Computed values

According to r2SCAN+rVV10, AlNbNiTa [F-43m, No. 216] has a volume of the unit cell (Z = 4) of 245.2 Å³.
At the r2SCAN+rVV10 level, SrPdS2O [Cmcm] shows a cell volume (Z = 4) of 367.4 Å³.
At the hybrid DFT (HSE06) level, ordered Zr2Sn0.75Ge0.25 [P422, No. 89] shows a unit cell volume (12 atoms) of 264.6 Å³.
At the DFT (r2SCAN) level, CsRbMg2Sb2 [P4mm] shows a unit cell volume of 213.7 Å³, a number of atoms in the cell of 6 and a volume per atom of 35.62 Å³.